First-principles data

crystal	symmetry	method	remark	energy of formation [eV/atom]
Ti6O	P-31m	HSE06	doubtful: it includes the strain energy of another functional's geometry	-0.86